DFT results

## CrGa in P213
DFT (PBEsol) results
remark: not the ground state; doubtful
lowest zone-center optical phonon frequency (negative if imaginary): 18.53 cm-1

## orthorhombic Nb₃B₄(001)/triclinic HfZrO₄(001) [baddeleyite (001)] junction
r2SCAN+rVV10 results
remark: this method failed a lab check: work of separation
separation work: 2.55 J/m2

## AsP in R-3m
r2SCAN+rVV10 results
stiffness coefficient c11: 160 GPa
stiffness coefficient c12: 32.7 GPa
stiffness coefficient c13: 18.3 GPa
stiffness coefficient c33: 26.6 GPa
stiffness coefficient c44: 13.2 GPa
stiffness coefficient c14: 8.8 GPa

## IrSSi in #14, Br dopant on a S site, at the chemical potential limit most favorable to the defect
r2SCAN with HSE06 band edges results
remark: further charges may be stable
formation energy at the VBM for charge state +1: 1.11 eV
formation energy at the VBM for charge state 0: 2.89 eV

## AsBaSe₂ in #5, CB electrons
HSE06 + spin-orbit coupling results
maximum PF/τ at room temperature: 6.8 ×10¹⁰ W/(m K² s)
maximum PF/τ at 600 K: 18 ×10¹⁰ W/(m K² s)
maximum PF/τ at 900 K: 31 ×10¹⁰ W/(m K² s)

## Mn₂Na₂NiO₆ in #12
r2SCAN+U results
electric field gradient Vzz at Na: -1.31 ×10²¹ V/m²
quadrupole asymmetry parameter for sodium: 0.30
magnitude of the Na quadrupole coupling constant: 3.29 MHz
highest nuclear quadrupole resonance frequency of sodium: 1.67 MHz
electric field gradient Vzz at Ni: -2.29 ×10²¹ V/m²
quadrupole asymmetry parameter for nickel: 0.30

## HgZnO2 in Pna21
r2SCAN meta-GGA results
average on-site force constant of Hg: 222 N/m
average on-site force constant of Zn: 177 N/m
average on-site force constant of O: 193 N/m

## Mg6Cu2Ag in Immm
r2SCAN meta-GGA results
Cu 3d partial density of states at the Fermi level per eV per Cu atom: 0.041
Ag 4d partial density of states at the Fermi level per eV per Ag atom: 0.021